r2SCAN run on KBe₂BO₃F₂ [#167], for T = 300 K finished: median group velocity of heat-carrying phonons = 3.6 km/s, median heat-carrier lifetime = 1.1 ps
r2SCAN+U run on MgFeP2O7 [P-1], at 300 K finished: median phonon group velocity (heat-carrying modes, κ_max direction) = 2.6 km/s, median heat-carrier lifetime in the most thermally conductive direction = 8.8 ps
r2SCAN+rVV10 run on CrTeSe₄ [#12], for T = 600 K finished: median phonon group velocity (heat-carrying modes, κ_max direction) = 1.9 km/s, median heat-carrier lifetime in the most thermally conductive direction = 8.0 ps
r2SCAN+rVV10 run on PrOI [#129], for T = 300 K finished: median phonon group velocity (heat-carrying modes, κ_max direction) = 1.7 km/s, median heat-carrier lifetime in the most thermally conductive direction = 14 ps
r2SCAN run on NaBaBO3 [C2/m], at 300 K finished: median group velocity of heat-carrying phonons = 2.7 km/s, median heat-carrier lifetime = 3.4 ps
r2SCAN run on CsVO3 [Pbcm], at 300 K finished: median speed of heat-carrying phonons along the lowest-κ direction = 1.2 km/s, κ-weighted median phonon lifetime for transport along the least conductive direction = 2.1 ps
r2SCAN run on orthorhombic AlMgB₁₄, for T = 300 K finished: median speed of heat-carrying phonons along the lowest-κ direction = 3.9 km/s, κ-weighted median phonon lifetime for transport along the least conductive direction = 4.4 ps
r2SCAN+U run on MnF4 [I41/a], at 600 K finished: median phonon group velocity (heat-carrying modes, κ_max direction) = 2.0 km/s, median heat-carrier lifetime in the most thermally conductive direction = 4.5 ps
r2SCAN run on Al₃NaRb₂F₁₂ [#11], for T = 300 K finished: median phonon group velocity (heat-carrying modes, κ_max direction) = 2.0 km/s, median heat-carrier lifetime in the most thermally conductive direction = 0.78 ps
r2SCAN run on SrB₂C₂ [#140], for T = 300 K finished: median phonon group velocity (heat-carrying modes, κ_max direction) = 6.5 km/s, median heat-carrier lifetime in the most thermally conductive direction = 3.9 ps
r2SCAN run on Ag₂GeTeO₆ [#163], for T = 300 K finished: median phonon group velocity (heat-carrying modes, κ_max direction) = 1.9 km/s, median heat-carrier lifetime in the most thermally conductive direction = 1.4 ps
r2SCAN+U run on MnMg₂O₄ [#65], for T = 300 K finished: median speed of heat-carrying phonons along the lowest-κ direction = 3.6 km/s, κ-weighted median phonon lifetime for transport along the least conductive direction = 9.9 ps
r2SCAN+rVV10 run on Bi2Te2S [R3m], at 300 K finished: median phonon group velocity (heat-carrying modes, κ_max direction) = 1.1 km/s, median heat-carrier lifetime in the most thermally conductive direction = 11 ps
r2SCAN+U+rVV10 run on Cr₂O₅ [#59], for T = 300 K finished: median phonon group velocity (heat-carrying modes, κ_max direction) = 2.6 km/s, median heat-carrier lifetime in the most thermally conductive direction = 5.4 ps
r2SCAN run on Ba₂CuB₂O₆ [#12], for T = 300 K finished: median phonon group velocity (heat-carrying modes, κ_max direction) = 2.5 km/s, median heat-carrier lifetime in the most thermally conductive direction = 3.0 ps
r2SCAN+rVV10 run on ScI3 [R-3], at 600 K finished: median phonon group velocity (heat-carrying modes, κ_max direction) = 1.1 km/s, median heat-carrier lifetime in the most thermally conductive direction = 5.0 ps
r2SCAN+U run on CoAgO₂ [#194], for T = 600 K finished: median speed of heat-carrying phonons along the lowest-κ direction = 4.3 km/s, κ-weighted median phonon lifetime for transport along the least conductive direction = 19 ps
r2SCAN+rVV10 run on Ba₃OTe₂ [#62], for T = 300 K finished: median phonon group velocity (heat-carrying modes, κ_max direction) = 1.2 km/s, median heat-carrier lifetime in the most thermally conductive direction = 8.4 ps
r2SCAN+U run on IrNiAgF₆ [#163], for T = 600 K finished: median phonon group velocity (heat-carrying modes, κ_max direction) = 1.3 km/s, median heat-carrier lifetime in the most thermally conductive direction = 2.3 ps
r2SCAN+rVV10 run on Bi2TeS2 [R3m], at 300 K finished: median phonon group velocity (heat-carrying modes, κ_max direction) = 1.2 km/s, median heat-carrier lifetime in the most thermally conductive direction = 18 ps
r2SCAN run on SrRuO3 [C2/m], at 300 K finished: median phonon group velocity (heat-carrying modes, κ_max direction) = 2.7 km/s, median heat-carrier lifetime in the most thermally conductive direction = 5.6 ps
r2SCAN+rVV10 run on ThSe₃ [#11], for T = 600 K finished: median phonon group velocity (heat-carrying modes, κ_max direction) = 1.3 km/s, median heat-carrier lifetime in the most thermally conductive direction = 9.1 ps
r2SCAN run on BaO₃ [#41], for T = 300 K finished: median group velocity of heat-carrying phonons = 2.0 km/s
r2SCAN run on W₂CuTmO₈ [#13], for T = 300 K finished: median speed of heat-carrying phonons along the lowest-κ direction = 1.4 km/s, κ-weighted median phonon lifetime for transport along the least conductive direction = 4.3 ps
r2SCAN run on CuSbO₃F [#2], for T = 600 K finished: median phonon group velocity (heat-carrying modes, κ_max direction) = 2.5 km/s, median heat-carrier lifetime in the most thermally conductive direction = 5.3 ps
r2SCAN+rVV10 run on In₂Ca₂S₅ [#164], for T = 300 K finished: median speed of heat-carrying phonons along the lowest-κ direction = 1.3 km/s, κ-weighted median phonon lifetime for transport along the least conductive direction = 67 ps
r2SCAN+rVV10 run on Cs₂P₂Se₆ [#71], for T = 300 K finished: median phonon group velocity (heat-carrying modes, κ_max direction) = 1.6 km/s, median heat-carrier lifetime in the most thermally conductive direction = 4.0 ps
r2SCAN+rVV10 run on K2NaGaP2 [Ibam], at 300 K finished: median phonon group velocity (heat-carrying modes, κ_max direction) = 1.9 km/s, median heat-carrier lifetime in the most thermally conductive direction = 7.2 ps
r2SCAN+U run on Tb₂CoS₂O₁₄Te₂ [#2], for T = 300 K finished: median group velocity of heat-carrying phonons = 2.2 km/s
r2SCAN run on Tb₂S₃ [#62], for T = 300 K finished: median phonon group velocity (heat-carrying modes, κ_max direction) = 1.7 km/s, median heat-carrier lifetime in the most thermally conductive direction = 7.4 ps
r2SCAN+rVV10 run on AlGeSe [R-3m], at 600 K finished: median speed of heat-carrying phonons along the lowest-κ direction = 1.4 km/s, κ-weighted median phonon lifetime for transport along the least conductive direction = 60 ps
r2SCAN+U run on Ba₂VO₉P₂ [#15], for T = 300 K finished: median phonon group velocity (heat-carrying modes, κ_max direction) = 1.9 km/s, median heat-carrier lifetime in the most thermally conductive direction = 1.2 ps